Calculated properties

Calculations on HfThSe4 in No. 13 with r2SCAN+rVV10 yield a mass density of 6.88 g/cm^3 and a cohesive energy (E_coh) of 5.66 eV per atom.